{"compound": "Ag2CdO4", "space_group": "I41/a", "system": "N on O's site", "method": "r2SCAN with HSE06 band edges", "unpaired-spin count for q = 0": 1, "unpaired-spin count for q = -1": 0.00}
{"compound": "carlfriesite (CaTe3O8)", "system": "point defect V(Te), Wyckoff site 8f, x = 0.22, y = 0.09, z = 0.86", "method": "r2SCAN with HSE06 band edges", "remark": "further charges may be stable", "unpaired-spin count for q = +4": 0.00, "unpaired-spin count for q = 0": 0.00, "unpaired-spin count for q = -2": 0.00, "unpaired-spin count for q = -3": 1, "unpaired-spin count for q = -4": 0.00}
{"compound": "BaAgAs", "space_group": "No. 194", "system": "point defect Ni(Ag)", "method": "r2SCAN+rVV10 with HSE06 band edges", "unpaired-spin count for q = 0": 1, "unpaired-spin count for q = -1": 0.00}
{"compound": "Ba3Ir(CN)3", "space_group": "P63/m", "system": "C vacancy", "method": "r2SCAN with HSE06 band edges", "unpaired-spin count for q = +1": 1, "unpaired-spin count for q = 0": 0.00, "unpaired-spin count for q = -1": 1, "unpaired-spin count for q = -2": 0.00}
{"compound": "NaVO2F2", "space_group": "No. 4", "system": "point defect N(O), Wyckoff position 2a (0.41, 0.51, 0.86)", "method": "r2SCAN with HSE06 band edges", "remark": "further charges may be stable", "unpaired-spin count for q = +3": 0.00, "unpaired-spin count for q = +2": 1, "unpaired-spin count for q = +1": 0.00}
{"compound": "α-Hf(HPO4)2·H2O", "system": "point defect V(H), Wyck. 4e, frac. coords [0.33, 0.77, 0.33]", "method": "r2SCAN+rVV10 with HSE06 band edges", "unpaired-spin count for q = 0": 1, "unpaired-spin count for q = -1": 0.00}
{"compound": "BPS4", "space_group": "I222", "system": "S vacancy", "method": "r2SCAN+rVV10 with HSE06 band edges", "remark": "further charges may be stable", "unpaired-spin count for q = +1": 1, "unpaired-spin count for q = 0": 0.00}
{"compound": "BiIn2GaS6", "space_group": "No. 11", "system": "vanadium on the Ga site", "method": "r2SCAN+rVV10 with HSE06 band edges", "unpaired-spin count for q = +2": 0.00, "unpaired-spin count for q = +1": 1, "unpaired-spin count for q = 0": 2, "unpaired-spin count for q = -1": 3}
{"compound": "ScI3", "space_group": "No. 148", "system": "point defect Te(I)", "method": "r2SCAN+rVV10 with HSE06 band edges", "unpaired-spin count for q = +1": 0.00, "unpaired-spin count for q = 0": 1, "unpaired-spin count for q = -1": 0.00}
{"compound": "RbNaZn2P2", "space_group": "No. 164", "system": "point defect Na(Zn)", "method": "r2SCAN with HSE06 band edges", "remark": "further charges may be stable", "unpaired-spin count for q = 0": 1, "unpaired-spin count for q = -1": 0.00}
{"compound": "sinoite (Si2ON2)", "system": "point defect Mg(Si)", "method": "r2SCAN with HSE06 band edges", "unpaired-spin count for q = +4": 0.00, "unpaired-spin count for q = +2": 0.00, "unpaired-spin count for q = 0": 2, "unpaired-spin count for q = -1": 1, "unpaired-spin count for q = -2": 0.00}
{"compound": "Bi2Al4O9", "space_group": "Pbam", "system": "Si on Al's site, site 4h at 0.15 0.66 0.5", "method": "r2SCAN with HSE06 band edges", "remark": "further charges may be stable", "unpaired-spin count for q = +1": 0.00, "unpaired-spin count for q = 0": 1}